Computed values

Within r²SCAN+rVV10 and r²SCAN, BaGa₂Se₄ (I422, No. 97) is found to have a strongest IR peak position of 218 cm^-1, an integrated IR intensity (strongest peak) of 642 km/mol, a combined IR intensity of all vibrational modes of 1327 km/mol and a highest polar longitudinal optical phonon frequency of 272 cm^-1.

Within r²SCAN, K₂MgMo₂O₈·2H₂O (P1̄, No. 2) is found to have a strongest IR peak position of 3425 cm^-1, an integrated IR intensity (strongest peak) of 4722 km/mol, a combined IR intensity of all vibrational modes of 15903 km/mol and a highest polar longitudinal optical phonon frequency of 3481 cm^-1.

AgCu₅F₁₂ (P1̄, No. 2) was studied in r²SCAN and HSE06, where its strongest IR peak position equals 488 cm^-1, its integrated IR intensity (strongest peak) equals 1323 km/mol, its combined IR intensity of all vibrational modes equals 3948 km/mol and its highest polar longitudinal optical phonon frequency equals 613 cm^-1.

Within r²SCAN and HSE06, SrCu₄TiO(PO₄)₄ (P42₁2, No. 90) is found to have a strongest IR peak position of 1026 cm^-1, an integrated IR intensity (strongest peak) of 5191 km/mol, a combined IR intensity of all vibrational modes of 21063 km/mol and a highest polar longitudinal optical phonon frequency of 1196 cm^-1.